| crystal | symmetry | case | functional | remark | result | measured |
|---|---|---|---|---|---|---|
| Ti5ZnAl2 | I4/mmm | - | r2SCAN | - | ⟨V_Bader⟩(Ti) 13.8 Å³; ⟨V_Bader⟩(Zn) 21.1 Å³; ⟨V_Bader⟩(Al) 19.3 Å³ | - |
| cadmium telluromolybdate (CdMoTeO6) | P-421m, #113 | structure relaxed with r2SCAN+rVV10 | QSGW | - | computed band gap 5.74 eV | band gap = 3.59 eV (tetragonal) |
| Al3AuSc6 | P21/m, #11 | - | r2SCAN | - | total spin magnetic moment with spin-orbit coupling 1.00 μB per formula unit | - |
| RbIF2 | R-3m, #166 | - | r2SCAN shifted to the HSE06 gap + SOC | - | direct absorption onset at α = 1 μm⁻¹ 5.80 eV; computed onset–gap separation (E_onset − E_gap) 2.58 eV; direct absorption onset at α = 10 μm⁻¹ 6.56 eV; coefficient of direct absorption for 589 nm light 0.00 per μm; ideal solar cell efficiency for a 0.5 μm thick absorber with direct absorption only 0.1 % | - |
| Pd4In | Imma | - | r2SCAN+rVV10 | - | ΔEf -0.35 eV per atom | - |
| InCrMoC | P-6m2, #187 | double counting: fixed, bands: pbesol, kelvin: 600 | PBEsol+DMFT at 600 K with a fixed double counting, paramagnetic | - | charge gap of the paramagnetic DMFT solution 0.0 eV; m*/m_DFT from DMFT 1.51; Sommerfeld parameter γ per f.u. in dynamical mean-field theory (DMFT) 13.2 mJ/(mol K²); largest long-lived local moment along one axis in paramagnetic DMFT 0.72 Bohr magnetons; largest unscreened (instantaneous) local moment along one axis within DMFT 2.09 Bohr magnetons | - |
| tongbaite (chrome carbide) | - | - | r2SCAN+rVV10 | in its own antiferromagnetic order | magnetic moment 0.00 μB per atom | - |
| NiCoZr2 | P21/m, #11 | biaxially strained by -0.5% in the (001) plane | EAM (force field) | doubtful: it relaxed to a cell whose proportions differ from the given one's by over 8% | E_strain 0.311 meV atom⁻¹; mean biaxial stress (tension positive) -0.636 GPa | - |
| YLaSb | P4/nmm, #129 | - | r2SCAN+rVV10 | - | minimum Y–Y interatomic distance 3.24 Å; NN Y–Sb separation 3.26 Å; NN La–Sb separation 3.35 Å | - |
| P-62m Pd2Si(11-21) on R-3m Ba3As2O8(0001) | - | - | r2SCAN+rVV10 with HSE06 band edges | this method failed a lab check: a barrier's change between two metals on one substrate | Ec − EF at the interface 2.10 eV; EF − Ev at the interface 4.17 eV | - |
| SnRh2Tl2O6 | C2/m, #12 | - | r2SCAN | - | density of states effective mass for electrons 0.93 m_e; CB effective density of states at room temperature 2.2e+19 per cm³; energy separation between the two lowest conduction bands 1.23 eV; hole effective mass mp* 3.7 m_e; density of states effective mass of holes 8.4 m_e; Nv at room temperature 6.1e+20 per cm³ | - |
| ordered LaIn0.5Al0.5O3 | P21/c, #14 | - | r2SCAN | - | average volume per atom 12.5 Å^3/atom | - |